ordered Hf0.5Ti0.5Pt3 (P4/mmm)
functional: r²SCAN
absorption of a small sphere in water (400 to 700 nm): 6.8 μm²/μm³
absorption of a small sphere in water (700 to 1350 nm): 2.1 μm²/μm³

AgPbI3 (Cmc21), sheet, 2 layers
functional: PET-OMAD-S+D3(BJ) (machine-learned potential)
cleavage energy: 0.39 J/m2

Sc3SiS2 (Immm)
functional: r²SCAN
remark: metallic, and in good metals electrons carry most of the heat
electronic thermal conductivity by Wiedemann Franz at 300 K: 42 W/(m K)
bulk over shear modulus: 1.43
longitudinal sound speed: 7.35 km/s
transverse sound speed: 4.43 km/s
mean sound speed: 4.89 km/s
Debye temperature: 549 K
minimum lattice thermal conductivity: 1.3 W/(m K)

BaNi4O8 (R-3m)
functional: r2SCAN+U
formation energy: -1.25 eV/atom

Rh2ZnGe (P4/mmm)
functional: HSE06
lowest optical phonon at the zone centre (negative if imaginary): 91.35 cm⁻¹

YRh2Al3 (P6/mmm)
functional: r²SCAN
resistivity times mean free path along worst axis: 16.2 ×10⁻¹⁶ Ω m²

Sr2Sn3 (Immm)
functional: r²SCAN
interband ε2 (3 eV): 11
interband ε2 (5 eV): 5.0

Sc2Pt3CuSi4 (P-4m2)
functional: r²SCAN
formation energy: -0.92 eV/atom

aphthitalite (tripotassium sodium disulfate)
functional: r²SCAN
static dielectric constant: 7.4

Ti(0001)–CaF2(111) interface
functional: r2SCAN+rVV10
remark: this method failed a lab check: a work of adhesion's change between two substrates
work of separation: 0.840 J/m²
work of adhesion (at most twice the metal's surface energy): 0.838 J/m²
contact angle: 131 degrees

Ca2MgAs2 (Cmc21), H in an interstitial position, growth conditions most conducive to defect formation
functional: r2SCAN+rVV10 with HSE06 band edges
formation energy with Fermi level at valence band top (charge +1): 0.63 eV
formation energy with Fermi level at valence band top (charge -1): 2.31 eV

CuReO3F2 (P21/m)
functional: r²SCAN
energy above hull: 35 meV/atom
cohesive energy: 4.86 eV/atom
density: 6.14 g/cm³
formation energy with spin-orbit coupling: -1.748 eV/atom

BeSiP2 (I-42d), As on Si's site, in the growth that favours it most
functional: r2SCAN with HSE06 band edges
formation energy with Fermi level in mid gap: 0.89 eV

Sc3Bi2Te (C2/m)
functional: r2SCAN+rVV10
mean Bader charge (Sc): 1.55 e
mean Bader charge (Bi): -1.60 e
mean Bader charge (Te): -1.43 e

RbBa2P5O15 (Pc)
functional: HSE06
theoretical least direct gap: 7.18 eV
theoretical band gap with spin-orbit coupling: 7.14 eV

MgGaRhO4 (Imma), electrons as charge carriers
functional: r2SCAN+SOC
remark: The undoped crystal's own electrons and holes change the coefficient by 10 μV/K or more up to 10¹⁸ per cm³ at 900 K, and the second set's often at heavier doping and lower temperature too. Those values hang on the gap, and on giving electrons and holes the same relaxation time. r2SCAN usually makes a gap too narrow. HSE06 gives these bands a gap of 2.60 eV
Seebeck coefficient at 600 K (doping 1e+18 per cm³): -521 μV/K
Seebeck coefficient at 600 K (doping 1e+19 per cm³): -326 μV/K
Seebeck coefficient at 600 K (doping 1e+20 per cm³): -161 μV/K
Seebeck coefficient at 600 K (doping 1e+21 per cm³): -97 μV/K

Sr3SiO5 (I4/mcm), electrons
functional: r2SCAN+SOC
Seebeck coefficient at 300 K (doping 1e+18 per cm³): -409 μV/K
Seebeck coefficient at 300 K (doping 1e+19 per cm³): -228 μV/K
Seebeck coefficient at 300 K (doping 1e+20 per cm³): -127 μV/K
Seebeck coefficient at 300 K (doping 1e+21 per cm³): -62 μV/K

trigonal selenium (P3121), substitutional As, growth conditions most conducive to defect formation
functional: r2SCAN+rVV10 with HSE06 band edges
formation energy with Fermi level at valence band top (charge -1): 1.39 eV

Y2Co2In (Cmmm)
functional: r²SCAN
elastic constant (C11): 125 GPa
elastic constant (C12): 51.2 GPa
elastic constant (C13): 58.5 GPa
elastic constant (C22): 116 GPa
elastic constant (C23): 54.1 GPa
elastic constant (C33): 111 GPa

La2AlN3 (C2/c), hole carriers
functional: r2SCAN+SOC
Seebeck coefficient at 300 K (doping 1e+18 per cm³): 630 μV/K
Seebeck coefficient at 300 K (doping 1e+19 per cm³): 432 μV/K
Seebeck coefficient at 300 K (doping 1e+20 per cm³): 239 μV/K
Seebeck coefficient at 300 K (doping 1e+21 per cm³): 85 μV/K

LiBa2CoH6 (P-3m1)
functional: r²SCAN
field gradient Vzz (H): 0.27 ×10²¹ V/m²
field gradient's asymmetry (H): 0.28
quadrupole coupling size (H): 0.018 MHz
highest NQR line (H): 0.015 MHz

lanthanum oxybromide (LaOBr) (P4/nmm)
functional: MACE-MPA-0 (machine-learned potential)
remark: without LO-TO splitting
highest zone-center phonon: 420 cm-1

amorphous Al2O3 with a crystalline Hf3VC4 overlayer, with 7 interfacial O atoms per nm²
functional: r2SCAN with HSE06 band edges
remark: a learned potential made the glass; doubtful
hole barrier: 4.365 eV

Mg4Zn2Ga5 (P2/m)
functional: r²SCAN
shear modulus: 23.0 GPa
Young's modulus: 61.0 GPa
Poisson ratio: 0.33
density: 4.90 g/cm³
hydrostatic bulk modulus: 58.9 GPa
universal anisotropy index: 0.28

ScHf2Sb (Cmcm)
functional: r²SCAN
mean interband ε2 from 800 to 2500 nm: 28

Lu3PbC (Pm-3m), on the lattice of Lu3SnC
functional: GGA-PBEsol
bulk modulus: 99 GPa

Pd4Se(001)/orthorhombic BiVO4(010) contact
functional: r2SCAN+rVV10 with HSE06 band edges
remark: this method failed a lab check: a barrier's change between two metals on one substrate
electron barrier: 0.627 eV
hole barrier: 2.92 eV

Nb4Cr2Si5 (Ibam)
functional: r²SCAN
magnetic moment: 0.00 μB/atom

InGa2P2As (P3m1), neutral P vacancy (site 1 of 4), 36-atom cell, from the pure elements
functional: r²SCAN
formation energy: 3.72 eV

Ba8CoTi3Si8O32 (P4)
functional: r2SCAN+U shifted to the HSE06 gap
onset of direct absorption at 1 per μm: 3.35 eV
theoretical onset above band gap: 0.16 eV
onset of direct absorption at 10 per μm: 4.07 eV
direct absorption at 589 nm: 0.00 per μm
efficiency of an ideal solar cell 0.5 μm thick by direct absorption: 2.0 %

B2PAs (R3m), (10-10) in-plane biaxial strain of +2.4%
functional: GGA-PBEsol
volume: 13.1 Å³/atom

Ca2CrWO6 (P-1)
functional: r2SCAN+U shifted to the HSE06 gap
refractive index at 589 nm (at 36° from a): 2.36
refractive index at 589 nm (at 37° from c): 2.41
refractive index at 589 nm (at 39° from b): 2.49